DFT results

We ran r2SCAN on Ta<sub>2</sub>Ti<sub>3</sub>C<sub>4</sub> (C2/m, No. 12) and found that its volume of the unit cell (18 atoms) is 208.0 Å³. We ran LDA on InNbO4 (P2/c) and found that its volume of the unit cell (12 atoms) is 139.2 Å³. We ran SevenNet-0 (machine-learned potential) on TaMo2 (Cmcm) and found that its volume of the unit cell (Z = 4) is 200.0 Å³ and its volume per atom is 16.67 Å³. When Au<sub>6</sub>PdIn (I4/mmm, No. 139) is calculated with PBEsol, the volume of the unit cell (16 atoms) is 272.6 Å³. We ran MACE-MPA-0 (machine-learned potential) on PtMoSi (F-43m, No. 216) and found that its volume of the unit cell is 202.7 Å³, its number of formula units Z is 4 and its volume per atom is 16.89 Å³. We ran HSE06 on BaPbCa<sub>2</sub>SbBiS (I4mm, No. 107) and found that its volume of the unit cell is 480.4 Å³ and its number of atoms in the cell is 14. When ScMgNO (Pbcm, No. 57) is calculated with PET-MAD-S 1.6 (machine-learned potential), the volume of the unit cell is 196.4 Å³, the number of formula units Z is 4 and the volume per atom is 12.28 Å³. When Ga<sub>2</sub>ZnBaSi (I-4m2, No. 119) is calculated with PBEsol, the volume of the unit cell (10 atoms) is 207.9 Å³. We ran N12 on MoHf<sub>2</sub>N (Immm, No. 71) and found that its volume of the unit cell (8 atoms) is 125.0 Å³. When half-Heusler SnIrNb is calculated with r2SCAN, the volume of the unit cell is 238.6 Å³ and the number of formula units Z is 4. When Ti<sub>2</sub>ZrO (Cmmm, No. 65) is calculated with HSE06, the volume of the unit cell is 117.1 Å³ and the number of formula units Z is 2. We ran PET-OMat-S (machine-learned potential) on CrHf<sub>8</sub> (I4/mmm, No. 139) and found that its volume of the unit cell is 381.7 Å³ and its number of formula units Z is 2. When AlYC (Cmcm, No. 63) is calculated with PBEsol, the volume of the unit cell (12 atoms) is 191.5 Å³. When Ge<sub>2</sub>ON<sub>2</sub> (P-62m, No. 189) is calculated with r2SCAN, the volume of the unit cell is 512.7 Å³, the number of atoms in the cell is 30 and the volume per atom is 17.09 Å³. When Cu<sub>5</sub>O<sub>6</sub> (P2/m, No. 10) is calculated with r2SCAN+U, the volume of the unit cell (Z = 1) is 171.7 Å³. When CsC<sub>8</sub>Te (P2<sub>1</sub>/c, No. 14) is calculated with r2SCAN+rVV10, the volume of the unit cell (40 atoms) is 782.8 Å³.